Computed values

1. Al1 Cu2 Zn6 in C2/m: r²SCAN reflectivity at 450 nm 79 %, reflectivity at 550 nm 83 %, reflectivity at 633 nm 83 %, reflectivity at 650 nm 83 %
2. Ca3 Ir2 La2 in C2/m: r²SCAN reflectivity at 450 nm 42 %, reflectivity at 550 nm 44 %, reflectivity at 633 nm 47 %, reflectivity at 650 nm 47 %